monoclinic Bi₃Te₂Se₂ (space group C2/m, No. 12) by r²SCAN+rVV10 => occupied Te 5p band center relative to the Fermi level -3.20 eV, Se 4p orbital occupancy per atom 4.5, occupied Se 4p band center relative to the Fermi level -3.58 eV
cubic Yb₂Sn₂O₇ (space group Fd3̄m, No. 227) by r²SCAN => Sn-site Vzz 10.8 ×10²¹ V/m², η of the EFG at Sn 0.00
B₅₀N₃₀Si₁₄H₆ glass (density 2.748 g/cm³) by r²SCAN with HSE06's shift (remark: a learned potential made the glass; this method failed a lab check: refractive index) => index of refraction (n) for 633 nm light 2.850
(010) orthorhombic Pr₁₁Ni₄In₉ surface (space group Cmmm, No. 65), outermost layer 2 In, subsurface 2 Pr by r²SCAN => work function 3.92 eV
triclinic C₂H₈AgN₂O₄Re (space group P1̄, No. 2) by r²SCAN+rVV10 => Bader volume averaged over Ag sites 22.2 Å3, Bader volume averaged over Re sites 11.6 Å3, Bader volume averaged over C sites 7.4 Å3, Bader volume averaged over O sites 17.2 Å3, Bader volume averaged over N sites 12.2 Å3, Bader volume averaged over H sites 4.5 Å3
orthorhombic ordered In₀.₇₅Ga₀.₂₅Sb (space group Amm2, No. 38) by r²SCAN => lowest optical phonon frequency at Γ (imaginary shown as negative) 33.43 cm-1, isotropic average of the lattice thermal conductivity tensor at 300 K 11.82 W/m·K, κl,avg (300 K, no isotope scattering) 11.90 W/m·K
monoclinic Zn₂MoO₄(TeO₃) (space group P2₁, No. 4) by r²SCAN shifted to the HSE06 gap => absorption threshold for vertical transitions at α = 1 μm⁻¹ 4.80 eV, computed blueshift of the absorption onset from the bandgap 0.00 eV, absorption threshold for vertical transitions at α = 10 μm⁻¹ 4.96 eV, 589 nm absorption coefficient due to k-conserving transitions 0.00 per μm, photovoltaic efficiency limit of a 0.5 μm film from direct optical transitions 0.0 %
triclinic C₁₈H₁₆Cl₂N₄Pd (space group P1̄, No. 2), at 1.5 gigapascals by HSE06+D3 (remark: doubtful) => orientationally averaged effective hole mass (harmonic average) 2.076 m₀
trigonal NiAuAl₂ (space group P3m1, No. 156) by HSE06 => lowest optical phonon frequency at Γ (imaginary shown as negative) 71.37 cm-1
tetragonal Cs₃TcF₇ (space group P4/mbm, No. 127) by r²SCAN => mean Bader charge on cesium atoms 0.93 e, mean Bader charge on technetium atoms 2.39 e, mean Bader charge on fluorine atoms -0.74 e
trigonal KCdAsBr₆ (space group P312, No. 149) by r²SCAN+rVV10 => formation energy from the elements -0.97 eV atom⁻¹
Zn₂SiO₄ phase III, Eu_Zn, at the defect's most favorable μ limit by r²SCAN with HSE06 band edges => formation energy (charge +1, Fermi level at VBM) -1.64 eV, formation energy (charge 0, Fermi level at VBM) 1.25 eV, formation energy (charge -1, Fermi level at VBM) 6.31 eV